{"formula": "cubic Al2Ca3Na2F14", "sg": "I213, cubic", "experiment": "density 2.974 g/cm³ (verneite, from unit cell and empirical formula of natural sample, X-ray density)", "xc": "r2SCAN", "E above hull [meV per atom]": 0.0, "crystal binding energy relative to isolated atoms [eV/atom]": 5.22, "volumetric mass density [g/cm^3]": 3.04}
{"formula": "monoclinic Cr2LaKO8", "sg": "P21/c, monoclinic", "xc": "r2SCAN", "E above hull [meV per atom]": 0.0, "crystal binding energy relative to isolated atoms [eV/atom]": 5.31, "volumetric mass density [g/cm^3]": 3.79}